At the a learned potential, harmonic, at constant volume, without any electrons' part, on a structure that the potential relaxed and DFT didn't level, calcium ferrite-type magnesium aluminum oxide (MgAl2O4) (#62) (element: Mg) shows a lattice specific heat C_v at 298 K (harmonic phonons, ML potential) of 115.5 J/(mol K). In experiments on MgAl2O4 (spinel, Fd-3m), the heat capacity is 113 J/(mol K). At the PET-MAD, harmonic, at constant volume, on a structure that the potential relaxed and DFT didn't level, orthorhombic S5 Sb2 Zn2 (#36) shows a lattice specific heat C_v at 298 K (harmonic phonons, ML potential) of 207.9 J/(mol K). According to PET-OMat, harmonic, at constant volume, on a structure that the potential relaxed and DFT didn't, monoclinic Cd1 Ho1 Mn1 O6 Sc1 (#4) has a lattice specific heat C_v at 298 K (harmonic phonons, ML potential) of 198 J/(mol K). At the PET-MAD, harmonic, at constant volume, on a structure that the potential relaxed and DFT didn't level, tetragonal Ge2 Si1 Sr2 (#132) shows a lattice specific heat C_v at 298 K (harmonic phonons, ML potential) of 118.5 J/(mol K). According to PET-MAD, harmonic, at constant volume, on a structure that the potential relaxed and DFT didn't, Ge2WO5 (Cc) has a lattice specific heat C_v at 298 K (harmonic phonons, ML potential) of 156.0 J/(mol K). According to PET-MAD, harmonic, at constant volume, on a structure that the potential relaxed and DFT didn't, Na3Zn2P3 (Imma) has a lattice specific heat C_v at 298 K (harmonic phonons, ML potential) of 184.8 J/(mol K). At the a learned potential, harmonic, at constant volume, without any electrons' part, on a structure that the potential relaxed and DFT didn't level, La4Ga2Sn5 (P2/m) shows a lattice specific heat C_v at 298 K (harmonic phonons, ML potential) of 267 J/(mol K). According to PET-MAD, harmonic, at constant volume, on a structure that the potential relaxed and DFT didn't, CuIn2Si2N5 (Cmc21) has a lattice specific heat C_v at 298 K (harmonic phonons, ML potential) of 168 J/(mol K). At the a learned potential, harmonic, at constant volume, without any electrons' part, on a structure that the potential relaxed and DFT didn't level, hexagonal Cu1 Ge3 Y2 (#191) shows a lattice specific heat C_v at 298 K (harmonic phonons, ML potential) of 141.6 J/(mol K). According to PET-MAD, harmonic, at constant volume, on a structure that the potential relaxed and DFT didn't, orthorhombic Ag3 Ge3 Sc2 (#38) has a lattice specific heat C_v at 298 K (harmonic phonons, ML potential) of 191.2 J/(mol K). At the a learned potential, harmonic, at constant volume, on a structure that the potential relaxed and DFT didn't level, triclinic Na1 S3 Sb2 Te1 Tl1 (#2) shows a lattice specific heat C_v at 298 K (harmonic phonons, ML potential) of 190.4 J/(mol K). At the PET-MAD, harmonic, at constant volume, on a structure that the potential relaxed and DFT didn't level, tetragonal Cu1 Nb1 O4 (#140) shows a lattice specific heat C_v at 298 K (harmonic phonons, ML potential) of 109.8 J/(mol K). At the PET-OMat, harmonic, at constant volume, on a structure that the potential relaxed and DFT didn't level, orthorhombic Ba3 Fe1 N5 W1 (#62) shows a lattice specific heat C_v at 298 K (harmonic phonons, ML potential) of 205 J/(mol K). According to PET-MAD, harmonic, at constant volume, on a structure that the potential relaxed and DFT didn't, monoclinic Al1 In1 O4 Sn1 (#12) has a lattice specific heat C_v at 298 K (harmonic phonons, ML potential) of 132.3 J/(mol K). According to a learned potential, harmonic, at constant volume, without any electrons' part, on a structure that the potential relaxed and DFT didn't, monoclinic zinc molybdate (ZnMoO4) (#13) has a lattice specific heat C_v at 298 K (harmonic phonons, ML potential) of 111.0 J/(mol K). According to a learned potential, harmonic, at constant volume, on a structure that the potential relaxed and DFT didn't, orthorhombic B1 Ta2 W2 (#63) has a lattice specific heat C_v at 298 K (harmonic phonons, ML potential) of 108.0 J/(mol K). At the a learned potential, harmonic, at constant volume, without any electrons' part, on a structure that the potential relaxed and DFT didn't level, gamma-Fe₂WO₆ shows a lattice specific heat C_v at 298 K (harmonic phonons, ML potential) of 167.4 J/(mol K). At the a learned potential, harmonic, at constant volume, without any electrons' part, on a structure that the potential relaxed and DFT didn't level, monoclinic Ba1 Bi2 Si1 (#4) shows a lattice specific heat C_v at 298 K (harmonic phonons, ML potential) of 94.0 J/(mol K). According to PET-MAD, harmonic, at constant volume, on a structure that the potential relaxed and DFT didn't, monoclinic Au4 Mo1 O4 (#14) has a lattice specific heat C_v at 298 K (harmonic phonons, ML potential) of 188.1 J/(mol K). At the PET-MAD, harmonic, at constant volume, on a structure that the potential relaxed and DFT didn't level, monoclinic As3 Au3 Cu1 Nb1 (#8) shows a lattice specific heat C_v at 298 K (harmonic phonons, ML potential) of 192.0 J/(mol K). According to PET-MAD, harmonic, at constant volume, on a structure that the potential relaxed and DFT didn't, Sr3La2Sb4 (P41212) has a lattice specific heat C_v at 298 K (harmonic phonons, ML potential) of 220.5 J/(mol K). At the PET-MAD, harmonic, at constant volume, on a structure that the potential relaxed and DFT didn't level, rhombohedral Cu2 Pd3 Te4 (#166) shows a lattice specific heat C_v at 298 K (harmonic phonons, ML potential) of 218.7 J/(mol K). According to a learned potential, harmonic, at constant volume, without any electrons' part, on a structure that the potential relaxed and DFT didn't, spinel MgIn2O4 (Fd-3m) has a lattice specific heat C_v at 298 K (harmonic phonons, ML potential) of 135.1 J/(mol K). At the a learned potential, harmonic, at constant volume, without any electrons' part, on a structure that the potential relaxed and DFT didn't level, hexagonal Ge1 N1 Zr2 (#194) (element: Ge) shows a lattice specific heat C_v at 298 K (harmonic phonons, ML potential) of 86.0 J/(mol K). At the a learned potential, harmonic, at constant volume, without any electrons' part, on a structure that the potential relaxed and DFT didn't level, TeS2O8 (C2/c) shows a lattice specific heat C_v at 298 K (harmonic phonons, ML potential) of 174 J/(mol K). According to a learned potential, harmonic, at constant volume, without any electrons' part, on a structure that the potential relaxed and DFT didn't, TiSiO4 (Cmcm) has a lattice specific heat C_v at 298 K (harmonic phonons, ML potential) of 97.2 J/(mol K). According to a learned potential, harmonic, at constant volume, without any electrons' part, on a structure that the potential relaxed and DFT didn't, monoclinic S3 Se3 Zr2 (#6) has a lattice specific heat C_v at 298 K (harmonic phonons, ML potential) of 181.6 J/(mol K). According to a learned potential, harmonic, at constant volume, without any electrons' part, on a structure that the potential relaxed and DFT didn't, orthorhombic gadolinium borate (GdBO3) (#62) has a lattice specific heat C_v at 298 K (harmonic phonons, ML potential) of 82.0 J/(mol K). At the a learned potential, harmonic, at constant volume, on a structure that the potential relaxed and DFT didn't level, POF7 (P1) shows a lattice specific heat C_v at 298 K (harmonic phonons, ML potential) of 160.2 J/(mol K). At the PET-MAD, harmonic, at constant volume, on a structure that the potential relaxed and DFT didn't level, Li2IrTeSe5 (P21/c) shows a lattice specific heat C_v at 298 K (harmonic phonons, ML potential) of 210.6 J/(mol K). At the a learned potential, harmonic, at constant volume, without any electrons' part, on a structure that the potential relaxed and DFT didn't level, TiTe5 (Cmcm) shows a lattice specific heat C_v at 298 K (harmonic phonons, ML potential) of 144.0 J/(mol K). At the PET-OMat, harmonic, at constant volume, on a structure that the potential relaxed and DFT didn't level, monoclinic Fe1 K4 Te3 (#11) shows a lattice specific heat C_v at 298 K (harmonic phonons, ML potential) of 195.2 J/(mol K).